Computed values

r²SCAN+rVV10 predicts that C6H2Cl3OTl [C2/c] has a bulk modulus of 15 GPa. r2SCAN meta-GGA gives Ca2Ir2O7 [Fd-3m] a free-carrier plasma energy without interband screening of 2.28 eV, a lowest plasmon energy ħω_pl of 2.01 eV and a mean imaginary part of the interband dielectric function from 800 to 2500 nm of 20. r2SCAN meta-GGA gives MnNi12Zn3 [P4/mmm] a single-crystal elastic constant C11 of 247 GPa, a single-crystal elastic constant C12 of 160 GPa, a single-crystal elastic constant C13 of 162 GPa, a single-crystal elastic constant C33 of 241 GPa, a single-crystal elastic constant C44 of 125 GPa and a single-crystal elastic constant C66 of 126 GPa. r2SCAN meta-GGA gives Ag₆MgF₈ [#148] a max. phonon frequency of 472 cm^-1, a highest long-wavelength LO phonon frequency ωLO of 472 cm^-1, a mean phonon frequency of 181 cm^-1, a Debye temperature ΘD based on the mean phonon frequency ⟨ω⟩ of 347 K, a largest phonon DOS gap of 73 cm^-1 and a zero-point energy of 33.6 meV atom⁻¹. r2SCAN meta-GGA predicts that SrZnAsO [P-3m1] has a ΔEf of -1.60 eV atom⁻¹. r2SCAN meta-GGA predicts that Ca3Rh2Zn4 [C2/m] has a bulk modulus of 56 GPa. r²SCAN+rVV10 predicts that BaAl₂Se₄ [#66] has a bulk modulus of 33 GPa. r2SCAN meta-GGA gives LaBe₃P₃ [#62] a volume-normalized absorption cross section of a small nanosphere in water (400–700 nm) of 4.6 μm²/μm³ and a volume-normalized absorption cross section of a small nanosphere in water (700–1350 nm) of 1.2 μm²/μm³.